Task: estimate the DFT-r2SCAN result for NbReSi (Ima2).
Answer: formation energy -0.57 eV atom⁻¹

Q: What does DFT-r2SCAN give for AcVO4 (P21/c)?
A: The formation energy is -3.33 eV atom⁻¹.

Task: estimate the r²SCAN+rVV10 result for SrBr3 (Pmmn).
Answer: formation energy -1.78 eV atom⁻¹

Q: What does DFT-r2SCAN give for Y$_3$Cu$_2$Ge$_3$ (Cmcm)?
A: The formation energy is -0.77 eV atom⁻¹.

Task: estimate the DFT (LDA) result for CaZnO$_2$ (I4$_1$/amd) (remark: doubtful: it includes the strain energy of another functional's geometry).
Answer: formation energy -2.37 eV atom⁻¹

Q: What does DFT-r2SCAN give for Na3Si17 (Fd-3m)?
A: The formation energy is 0.00 eV atom⁻¹.

Q: What does DFT (LDA) give for Ti$_2$GeC (R3m) (remark: doubtful: it includes the strain energy of another functional's geometry)?
A: The formation energy is -0.87 eV atom⁻¹.

Task: estimate the MS1 result for CoNi2Li (P4/mmm).
Answer: formation energy 0.03 eV atom⁻¹

Task: estimate the r²SCAN+rVV10 result for KSnCl2F (P21/m).
Answer: formation energy -2.04 eV atom⁻¹

Q: What does DFT-r2SCAN give for Pt$_2$CuGe (Fmmm)?
A: The formation energy is -0.27 eV atom⁻¹.

Q: What does DFT-r2SCAN give for Mg$_{14}$ZnSi (P-6m2)?
A: The formation energy is 0.03 eV atom⁻¹.

Q: What does DFT-r2SCAN give for Sr2Pt3AgGa4 (P-4m2)?
A: The formation energy is -0.80 eV atom⁻¹.

Task: estimate the DFT-r2SCAN result for YAuAs$_2$ (Cmce).
Answer: formation energy -0.83 eV atom⁻¹

Q: What does rev-vdW-DF2 give for LaBiO2IBr (Imm2)?
A: The formation energy is -2.22 eV atom⁻¹.

Task: estimate the DFT-r2SCAN result for NiPt$_4$ (I4/m).
Answer: formation energy -0.05 eV atom⁻¹

Q: What does DFT-PBEsol give for TaNbCuNi (P4mm)?
A: The formation energy is -0.04 eV atom⁻¹.